DFT results

vdW-DF3-opt2 run on Sr2GeO4 [P21/c] finished: conventional cell volume (28 atoms) = 417.2 Å³